Computed values

r²SCAN+rVV10 shifted to the HSE06 gap predicts that NbRb₃Po₂Se₂ (space group Fmm2) has an a-axis refractive index at 589 nm of 2.61, a real part of the refractive index for E ∥ b at 589 nm of 3.04 and a real part of the refractive index for E ∥ c at 589 nm of 2.74.

r²SCAN gives Ti₂ZrMgC (space group P4/mmm) a σ_abs/V for a small spherical nanoparticle in water at λ = 400–700 nm of 15 μm²/μm³ and a σ_abs/V for a small spherical nanoparticle in water at λ = 700–1350 nm of 5.0 μm²/μm³.